Re2SSe3 in #156 by PBE+D3(BJ) → conventional cell volume 109.7 Å³, number of formula units Z 1, volume per atom 18.29 Å³
Nb3CN2 in #182 by PBE → cell volume V (12 atoms) 131.8 Å³
As4SiS8 in #216 by PET-MAD-S 1.6 (machine-learned potential) → unit-cell volume 1164 Å³, number of atoms in the cell 52
Ta2Ru4CoNi in #123 by r²SCAN → unit cell volume 109.7 Å³, number of formula units Z 1
HfTiMnCo in #99 by HSE06 → cell volume 56.73 Å³, number of formula units Z 1
Al4NPAs2 in #25 by PBEsol → unit cell volume 147.5 Å³, number of formula units Z 1
BeZn3SeTe2S in Pmm2 by PET-MAD-S 1.6+D3(BJ) (machine-learned potential) → volume of the conventional unit cell 182.5 Å³, number of atoms in the cell 8
Ta4CoRu7Al4 in #215 by PET-OMat-S (machine-learned potential) → cell volume V (16 atoms) 233.8 Å³
Cd2Hg4SeS5 in P1 by PBEsol → conventional cell volume 309.8 Å³, number of formula units Z 1
La2Au6Al in P-3m1 by r²SCAN → unit-cell volume (9 atoms) 195.1 Å³, volume per atom 21.68 Å³
NbCrPt5 in #6 by r²SCAN → cell volume (Z = 4) 427.8 Å³
Mg8Si7PoF48 in #2 by r²SCAN → volume of the unit cell (Z = 1) 737.3 Å³
KNaMoS4 in P21/m by r²SCAN+rVV10 → unit-cell volume 364.4 Å³, number of formula units Z 2, volume per atom 26.03 Å³
tetragonal PtS by PET-OMat-S (machine-learned potential) → unit cell volume 76.08 Å³, number of formula units Z 2, volume per atom 19.02 Å³
B4Si in #166 by PBEsol → cell volume V (hexagonal axes) 407.8 Å³, number of formula units Z 9
ferroelectric LiNbO3 in R3c by PET-OMAD-S (machine-learned potential) → volume of the unit cell (hexagonal axes, 30 atoms) 315.5 Å³
MgTiN2 in #166 by HSE06 → volume of the unit cell (hexagonal axes) 115.9 Å³, number of formula units Z 3
MnFeSb in P-62m by PET-OMat-S (machine-learned potential) → cell volume V 142.0 Å³, number of formula units Z 3
LiBaSb in #189 by HSEsol → cell volume V (Z = 3) 281.2 Å³
B6P2AsSb3 in #156 by PET-OMat-S (machine-learned potential) → volume of the conventional unit cell (Z = 1) 185.2 Å³
LiYTiO4 in #129 by r²SCAN → unit cell volume 160.2 Å³, number of atoms in the cell 14, volume per atom 11.44 Å³
Sr3CdGe4Si in Cm by PET-MAD-S 1.6 (machine-learned potential) → conventional cell volume (Z = 2) 449.9 Å³
ScTiGeN in #164 by PET-MAD-S 1.6 (machine-learned potential) → volume of the unit cell 111.2 Å³, number of formula units Z 2
KSnH in #40 by PBEsol → volume of the unit cell 320.5 Å³, number of formula units Z 4